Calculated properties

When CoIrTi4 (space group I41/amd, tetragonal) is calculated with DFT-r2SCAN (remark: the magnetic order is undecided), the magnetic moment per formula unit is 0.00 μB.
We ran DFT-r2SCAN on AsMo2S2 (space group P21/m, monoclinic) and found that its magnetic moment per formula unit is 0.00 μB.
We ran r2SCAN+rVV10 on MoNbZr (space group P4/nmm, tetragonal) (remark: the magnetic order is undecided) and found that its magnetic moment per formula unit is 0.44 μB.
When Hf(CN2)2 (hafnium carbodiimide) (space group C2/c, monoclinic) is calculated with r2SCAN+rVV10, the magnetic moment per formula unit is 0.00 μB.
We ran r2SCAN+rVV10 on La2SeTe4Zr (space group Pnma, orthorhombic) and found that its magnetic moment per formula unit is 0.00 μB.
When Ac9BaGe2Se8 (space group P4/nmm, tetragonal) is calculated with DFT-r2SCAN, the magnetic moment per formula unit is 0.00 μB.
When LiVC2O6 (space group R-3) is calculated with PBE+U (remark: another spin order may be lower), the magnetic moment per formula unit is 2.0 μB.
When W2O3 (space group R-3c) is calculated with r2SCAN+U, the magnetic moment per formula unit is 0.00 μB.
We ran r2SCAN+rVV10 on ClGaLa2O2 (space group Cmcm, orthorhombic) and found that its magnetic moment per formula unit is 0.00 μB.
We ran DFT-r2SCAN on MgGaIrO5 (space group P-1) and found that its magnetic moment per formula unit is 0.00 μB.
When AlInMn2 (space group P4/mmm, tetragonal) is calculated with DFT-r2SCAN (remark: another spin order may be lower), the magnetic moment per formula unit is 6.90 μB.
We ran DFT-HSE06 on La2Mn2O5 (space group Pbam, orthorhombic) (remark: another spin order may be lower) and found that its magnetic moment per formula unit is 8.00 μB.
We ran DFT-r2SCAN on TmFeO3 (thulium orthoferrite) (space group Pnma, orthorhombic) (remark: 4f moments left out) and found that its magnetic moment per formula unit is 0.00 μB.
We ran r2SCAN+rVV10 on PbScF5 (space group P4/nmm) and found that its magnetic moment per formula unit is 0.00 μB.
When CuF48Sn7Ti8 (space group I4/mmm, tetragonal) is calculated with PBE0 (remark: the magnetic order is undecided), the magnetic moment per formula unit is 1.00 μB.
When CsNaLiNiO2 (space group I-4m2) is calculated with PBEsol+SOC (remark: another spin order may be lower), the magnetic moment per formula unit is 1.00 μB.
When Au2Mn (space group I4/mmm) is calculated with LDA (VWN), the magnetic moment per formula unit is 3.98 μB.
We ran DFT (LDA) on IrPt2B2 (space group R-3m) and found that its magnetic moment per formula unit is 0.00 μB.
When BaGeRu2Sc3 (space group P4/nmm, tetragonal) is calculated with DFT-r2SCAN, the magnetic moment per formula unit is 0.00 μB.
We ran DFT-r2SCAN on GdNiPb2 (space group P4/nmm, tetragonal) (remark: another spin order may be lower) and found that its magnetic moment per formula unit is 7.20 μB.
We ran r2SCAN+U on O24P6Sb3W (space group R3, rhombohedral) and found that its magnetic moment per formula unit is 1.00 μB.
We ran DFT-r2SCAN on BPSi2 (space group I-42d, tetragonal) and found that its magnetic moment per formula unit is 0.00 μB.
We ran EV93 on InMn2Rh3 (space group P4/mmm, tetragonal) (remark: another spin order may be lower) and found that its magnetic moment per formula unit is 8.34 μB.
When CrMgO2 (space group P4/mmm, tetragonal) is calculated with BLYP (remark: not the ground state), the magnetic moment per formula unit is 3.81 μB.
We ran r2SCAN+rVV10 on Nb5O30V7 (space group Pm, monoclinic) and found that its magnetic moment per formula unit is 0.00 μB.
When Ag4CoCu4 (space group I4/mmm, tetragonal) is calculated with r2SCAN+rVV10 (remark: not the ground state), the magnetic moment per formula unit is 1.95 μB.
We ran DFT-r2SCAN on AuGa8 (space group R-3m, rhombohedral) and found that its magnetic moment per formula unit is 0.00 μB.
We ran DFT-r2SCAN on Co2Cr3LiO8 (space group R3m, rhombohedral) (remark: another spin order may be lower) and found that its magnetic moment per formula unit is 5.00 μB.
When CoP (cobalt monophosphide) (space group Pnma, orthorhombic) is calculated with BLYP, the magnetic moment per formula unit is 0.00 μB.
When CaSb2Co2O7 (space group C2) is calculated with PBE+U, the magnetic moment per formula unit is 0.00 μB.
We ran r2SCAN+rVV10 on BaCl5Gd (space group C2/c, monoclinic) (remark: the magnetic order is undecided) and found that its magnetic moment per formula unit is 7.0 μB.
When NO3Br (bromine nitrate) (space group P212121, orthorhombic) is calculated with r2SCAN+D4, the magnetic moment per formula unit is 0.00 μB.